DFT results

crystal; symmetry; system; functional; remark; result; observed
La5SnBi2; No. 55; -; r2SCAN+rVV10; -; atomic volume 34.4 A^3/atom; -
SrRhTeO6; P312; -; r2SCAN meta-GGA; -; "distance to the convex hull 9 meV per atom; energy of cohesion 4.57 eV per atom; density 5.42 g/cm^3; ΔHf (incl. SOC) -1.612 eV per atom"; -
GaAsO4; I-4; -; r2SCAN meta-GGA; -; formation energy -1.64 eV per atom; GaAsO4 (P3121): formation enthalpy = -1.739 eV/atom (298 K)
SrMg2Zn2Ge2; R-3m; -; r2SCAN meta-GGA; -; "spectral reflectance R(λ) at 450 nm 59 %; spectral reflectance R(λ) at 550 nm 51 %; spectral reflectance R(λ) at 633 nm 54 %; spectral reflectance R(λ) at 650 nm 53 %"; -
LiAl2SbO6; No. 146; -; r2SCAN meta-GGA; -; "shortest Al–O bond length 1.85 Å; shortest Sb–O bond length 1.96 Å; shortest Li–O bond length 2.01 Å"; -
CeIrAl4Sn2; No. 123; -; PET-OMat-S (machine-learned potential); -; "elastic stiffness constant C44 27.42 GPa; νH 0.334; aggregate compressional wave velocity VP 4.153 km/s; aggregate shear-wave velocity VS 2.075 km/s; ΘD (elastic) 249.2 K"; -
In7GaP8; F-43m; In 3d core level, reference: indium, in space group 139; r2SCAN meta-GGA; -; "binding energy below the valence band edge 443.81 eV; core-level ΔEb -0.09 eV; initial-state BE shift -0.72 eV; core-level shift due to final-state effects 0.62 eV"; -
monolayer α-In2Se3 (tetrahedral In down) on Pt3Sn(111); -; -; r2SCAN+rVV10; -; "work of adhesion W_adh for rigid separation 0.496 J/m2; interface distance d 2.978 Å; WF of the contact 5.142 eV; vacuum-level shift ΔE_vac upon sheet adsorption 0.948 eV"; -
SrPd9Ga2; No. 141; -; r2SCAN meta-GGA; -; "Sr 4d projected DOS at the Fermi level (states/eV per Sr atom) 0.20; Pd 4d projected DOS at the Fermi level (states/eV per Pd atom) 0.36; Ga 4s projected DOS at the Fermi level (states/eV per Ga atom) 0.11; Ga 4p projected DOS at the Fermi level (states/eV per Ga atom) 0.18"; -
MgTlAlTe4; I-4; -; DFT-LDA; -; formation energy -0.40 eV per atom; -
LaAu2ZnGa2; No. 164; (10-10) slab, film thickness 11.4 Å; BEEF-vdW; -; work function φ 4.53 eV; -
V4Si2C; No. 55; -; r2SCAN meta-GGA; -; lowest principal value of ρe-ph at 300 K from r2SCAN with any correction for spin-orbit interaction 35.52 μΩ-cm; -
Ca2P2S6; No. 14; F atom occupying a S lattice site (F_S), 4e (0.08, 0.19, 0.93); HSE06 hybrid DFT; -; "(+1/-1) transition level above the valence band 1.95 eV; (+1/-1) transition level below the conduction band 2.27 eV"; -
Ba8LaYN10; No. 75; -; MACE-MPA-0 (machine-learned potential); -; "isotropic shear modulus μ (Hill approximation) 20.42 GPa; Young's modulus E in the Hill approximation 52.84 GPa; elastic stiffness constant C11 81.30 GPa; elastic stiffness constant C12 35.17 GPa; elastic stiffness constant C13 30.35 GPa; elastic stiffness constant C33 47.22 GPa"; -
Fr2TcBr6; No. 225; -; r2SCAN+rVV10; -; "distance to the convex hull 0.0 meV per atom; density 5.46 g/cm^3; ΔHf (incl. SOC) -1.336 eV per atom"; -
In4AlP3Sb2; Imm2; -; r2SCAN meta-GGA; -; formation energy -0.31 eV per atom; -
Na8As2Te; No. 71; -; r2SCAN+rVV10; -; "me* along b 0.13 m_e; electron effective mass along [100] 0.14 m_e; effective mass of electrons along the crystallographic c axis 0.15 m_e"; -
Sr3Ga4Ge2; No. 12; -; r2SCAN meta-GGA; metallic, and in good metals electrons carry most of the heat; "Pugh's ratio B/G 1.20; longitudinal speed of sound 4.60 km/s; transverse speed of sound 2.89 km/s; mean acoustic wave velocity 3.18 km/s; Debye temperature 324 K; κL,min 0.67 W m⁻¹ K⁻¹"; -
Ba3Cu2Sc2O5S2; No. 139; -; r2SCAN meta-GGA; -; bulk modulus K 93 GPa; -
Sn2NiF6; No. 147; ferromagnetic configuration; rVV10; -; ΘD (elastic) 280.1 K; -
PtSi15C16; No. 121; -; HSE06 hybrid DFT; -; computed energy band gap 0.72 eV; -
LiSn2SbTe4; P2/m; -; r2SCAN+rVV10; -; "tellurium 5s occupation number per atom 1.8; occupied Te 5s band centre relative to EF -11.41 eV; tellurium 5p occupation number per atom 4.4; occupied Te 5p band centre relative to EF -2.87 eV"; -
XeC2O4F2; No. 12; -; HSE06+D3(BJ); doubtful; orientationally averaged effective hole mass (harmonic average) 7.113 m_e; -
vacancy-ordered double perovskite Rb2TeBr6; No. 225; geometry: r2SCAN-rVV10; mTASK; -; computed smallest direct gap 2.97 eV; -